Si$_2$CGe (P3m1) / GFN1-xTB (tight binding) / volume of the conventional unit cell 70.21 Å³ / number of atoms in the cell 4
tetragonal KNbO$_3$ / SevenNet-l3i5 (machine-learned potential) / volume of the conventional unit cell (5 atoms) 68.30 Å³